Calculated properties

Sr6AsN2Cl3 (C2/m) / r2SCAN+SOC / spin-splitting energy ΔE (VB): 0.00 meV / α (VB spin splitting): 0.00 eV Å / spin splitting of the conduction band: 0.00 meV / spin-splitting coefficient α for conduction electrons: 0.00 eV Å
GaIn2As3 (I-4m2, #119), mobile electrons / r2SCAN+SOC (remark: The undoped crystal's own electrons and holes change the coefficient by 10 μV/K or more up to 10¹⁸ per cm³ at 600 K and up to 10¹⁸ at 900 K, and the second set's often at heavier doping and lower temperature too. Those values hang on the gap, and on giving electrons and holes the same relaxation time. r2SCAN usually makes a gap too narrow. HSE06 gives these bands a gap of 0.49 eV) / maximum S²σ/τ at 900 K: 4.2 ×10¹⁰ W/(m K² s)
C9H5N (P-1, #2), at 4 GPa / r2SCAN+D3(BJ) (remark: doubtful) / m_e*: 2.10 m_0
Y2Si3N6 (C2/m, #12) / r2SCAN / m_e*: 0.83 m_0
Sn3Hf5Ba (I4/mmm, #139) / r2SCAN (remark: the magnetic order is undecided) / largest local moment: 0.33 μ_B / μ_0M: 0.09 T / magnitude of the spin polarization at the Fermi level: 4 % / energy change from FM to the most stable non-FM ordering: 0.0 meV per magnetic atom
SrZnGa (Imm2), neutral Ar interstitial, 24-atom cell, from the pure elements / HSE06 (remark: doubtful: it includes the strain energy of another functional's geometry) / formation energy E_f: 3.89 eV
Ti3RhTe6 (R-3, #148) / r2SCAN / electron occupation of the 5p subshell per tellurium atom: 4.3 / centroid of the occupied Te 5p PDOS (E_F = 0): -3.46 eV
PtRh3Mn4(301) surface (P4/mmm, #123) / r2SCAN / surface energy γ: 2.12 J/m2
hexagonal NbAu2(10-10)/tetragonal MnO2(100) / r2SCAN+rVV10 / shortest interatomic distance across the interface: 1.90 Å / interface dipole barrier: -2.86 eV
Cd4MgSeTe4 (R3m) / PBEsol / lowest zone-centre optic mode frequency (negative when imaginary): 20.56 cm^-1 / directionally averaged lattice thermal conductivity κ_L at room temperature: 4.023 W/m·K / κ_ph(300 K) perpendicular to the c axis: 4.263 W/m·K / mean phonon thermal conductivity κ_ph at room temperature, excluding phonon-isotope scattering: 4.087 W/m·K
BaFe2Nb2P6O24 (R3, #146) / r2SCAN+U / energy above the ground-state hull: 17 meV per atom / D_calc: 3.49 g/cm3
Ca[B(OH)4]2 (P-1) / r2SCAN+rVV10 / calculated monolayer band gap: 5.15 eV / calculated monolayer direct band gap: 5.19 eV
Mg5CdLa8Ge2 (I4/mmm) / PET-OMAD-S (machine-learned potential) / Hill-averaged shear modulus G_H: 13.61 GPa / polycrystalline Young's modulus (Hill): 36.72 GPa / frequency of the highest optical mode at Γ in the computed cell: 194.9 cm^-1 / ΔE_mix vs. P4/mmm Mg3La4Ge and P4/mmm Cd3La4Ge: -5.741 meV per atom / Poisson's ratio ν_H in the Hill approximation: 0.349 / longitudinal sound speed in the polycrystalline material: 3.281 km/s
Zn2Ir3Mn (Cmmm, #65) / r2SCAN / elastic shear modulus: 104 GPa / tensile modulus: 271 GPa / negative ratio of transverse to axial strain: 0.31 / D_calc: 15.6 g/cm3 / bulk modulus under hydrostatic loading: 233 GPa / universal anisotropy: 0.80
V2Fe2PtNi3 (I4mm) / r2SCAN / compression modulus: 203 GPa
YbSe2 (P4/nmm) / r2SCAN (remark: metallic, and in good metals electrons carry most of the heat) / B/G: 2.26 / longitudinal speed of sound: 3.62 km/s / transverse sound velocity: 1.91 km/s / Debye velocity: 2.13 km/s / Debye temperature: 224 K / minimum lattice thermal conductivity κ_min: 0.51 W/m·K
Ni5As (Cmmm, #65) / r2SCAN / optical absorption per unit volume of a small spherical particle in water between 400 and 700 nm: 16 μm²/μm³ / optical absorption per unit volume of a small spherical particle in water between 700 and 1350 nm: 3.7 μm²/μm³
Sc2PbO4 (Pnma, #62) / r2SCANh / E_form: -3.04 eV atom⁻¹
Pm-3m Sc3InN(111) on P-3m1 La2O3(0001) / r2SCAN+rVV10 (remark: this method failed a lab check: work of separation) / ideal work of separation: 2.35 J/m2
PdFeLa2N (P4/mmm, #123) / r2SCAN (remark: metallic, and in good metals electrons carry most of the heat) / B/G: 2.36 / longitudinal speed of sound: 4.45 km/s / transverse sound velocity: 2.32 km/s / Debye velocity: 2.59 km/s / Debye temperature: 283 K / minimum lattice thermal conductivity κ_min: 0.68 W/m·K
UBaK2F8 (I-4m2, #119) / r2SCAN+U / mean atoms-in-molecules (AIM) basin volume for K: 18.8 Å3 / mean atoms-in-molecules (AIM) basin volume for Ba: 24.2 Å3 / mean atoms-in-molecules (AIM) basin volume for U: 16.4 Å3 / mean atoms-in-molecules (AIM) basin volume for F: 15.8 Å3
Rb2AgF5 (P4/mmm) / PBEsol / V/N: 19.6 Å^3/atom
TiMoS2Te2 (P-6m2, #187) / rSCAN / near-Fermi-level density of states (DOS, window half-width ≈ 0.2 eV): 0.508 states/eV per atom
NiSi0.5Ge0.5(010)/Si0.5Ge0.5(001) interface with Se substituted for Ge or Si, 1.62×10¹⁴ per cm² / HSE06 (remark: a nearly equal site gives another shift; an idealized interface; the same calculation in r2SCAN failed its lab check) / Schottky barrier height for electrons, φ_Bn: 0.68 eV / hole Schottky barrier height: 0.24 eV